Simulation summary

When electron carriers in zinc-blende Ge0.5Si0.5 [No. 216] is calculated with r²SCAN+SOC (remark: The undoped crystal's own electrons and holes change the coefficient by 10 μV/K or more up to 10¹⁹ per cm³ at 900 K, and the second set's often at heavier doping and lower temperature too. Those values hang on the gap, and on giving electrons and holes the same relaxation time. r2SCAN usually makes a gap too narrow. HSE06 gives these bands a gap of 1.04 eV), the maximum PF/τ at 300 K is 18 ×10¹⁰ W/(m K² s), the maximum PF/τ at 600 K is 45 ×10¹⁰ W/(m K² s) and the maximum PF/τ at 900 K is 100 ×10¹⁰ W/(m K² s).